{"formula": "Zr3Tc2Cu", "sg": "P4/mmm", "xc": "r²SCAN", "real permittivity ε′ at 633 nm": 9.8, "Im(ε) at 633 nm": 19}
{"formula": "C34H42N6NiS4", "sg": "No. 2", "case": "P = 1 GPa", "xc": "HSE06+D3(BJ)", "theoretical minimum direct band gap [eV]": 1.344}
{"formula": "Nb3CoAl3Ge2", "sg": "No. 189", "xc": "r²SCAN", "mean interband ε″ (800–2500 nm)": 40}
{"formula": "ordered Ga0.8Al0.2P0.6As0.4", "sg": "No. 160", "case": "+3% biaxial (10-10) strain at constant perpendicular cell length", "xc": "GGA-PBEsol", "remark": "doubtful", "mean electronic dielectric constant ε∞": 11.91, "n∞ (orientational average)": 3.452}
{"formula": "Na6WP4", "sg": "No. 186", "case": "temperature: 300 K", "xc": "r²SCAN", "frequency at which the normalised accumulated lattice thermal conductivity reaches 50% [cm⁻¹]": 38, "frequency at which the normalised accumulated lattice thermal conductivity reaches 90% [cm⁻¹]": 96}
{"formula": "NH4BAsO4F", "sg": "No. 9", "case": "n-type conduction", "xc": "r²SCAN+SOC", "S (300 K, doping 1e+18 cm⁻³) [uV/K]": -437, "S (300 K, doping 1e+19 cm⁻³) [uV/K]": -245, "S (300 K, doping 1e+20 cm⁻³) [uV/K]": -89, "S (300 K, doping 1e+21 cm⁻³) [uV/K]": -21}
{"formula": "MoNiB2", "sg": "No. 62", "xc": "linear response in PBEsol", "λep": 0.26}
{"formula": "SrYZn2", "sg": "P4/mmm", "xc": "r²SCAN", "interband part of Im ε(ω) at a photon energy of 3 eV": 11, "interband part of Im ε(ω) at a photon energy of 5 eV": 3.6}
{"formula": "LaNiBi", "sg": "No. 216", "case": "(100)-oriented surface, NM calculation", "xc": "r²SCAN", "surface energy per unit area [J/m2]": 0.84}
{"formula": "Cu2HgSiTe3S", "sg": "No. 8", "case": "(010)-oriented surface, CuTe termination above HgSiTeS, from the bulk band edges", "xc": "r²SCAN+rVV10", "surface electron affinity [eV]": 4.88}
{"formula": "C16H12FeN6S4", "sg": "No. 14", "xc": "r²SCAN+rVV10", "modulus of elasticity in shear [GPa]": 7.6, "elastic modulus (E) [GPa]": 19.4, "Poisson's ratio": 0.28, "density [g/cm^3]": 1.67, "bulk modulus (K) [GPa]": 13.3, "universal anisotropy index A^U": 1.2}
{"formula": "Mg5Rh6As", "sg": "No. 71", "xc": "r²SCAN", "L* (CIELAB colour)": 79, "a* value": 0.00, "yellowness (b*)": 3, "C* value in CIELAB color space": 3}
{"formula": "Zr6Ru5Pd", "sg": "Immm", "xc": "r²SCAN", "volume-normalised absorption cross-section of a small spherical particle in water over 400–700 nm [μm²/μm³]": 12, "volume-normalised absorption cross-section of a small spherical particle in water over 700–1350 nm [μm²/μm³]": 5.5}
{"formula": "C11H16ClN3O6S2", "sg": "No. 2", "xc": "r²SCAN+rVV10 shifted to the HSE06 gap", "principal index of refraction at λ = 589 nm with vibration direction 37° from c": 1.59, "principal refractive index at 589 nm (25° from a)": 1.78, "n(589 nm, E nearly ⊥ ac)": 1.89}
{"formula": "Y3Mg3CuSi2", "sg": "No. 189", "xc": "r²SCAN", "enthalpy of formation [eV atom⁻¹]": -0.56}
{"formula": "Cs2NaRhF6", "sg": "No. 225", "xc": "GGA-PBEsol", "enthalpy of formation [eV atom⁻¹]": -2.36}